Formula & Symmetry & Theory & Spectral position of the reflectivity minimum [nm] & dip reflectivity R$_{dip}$ [%] \\
\hline
orthorhombic CoYGe$_2$ & Cmcm & r2SCAN meta-GGA & 540 & 38 \\
Ba2IrPtGe & P4/nmm & r2SCAN meta-GGA & 480 & 33 \\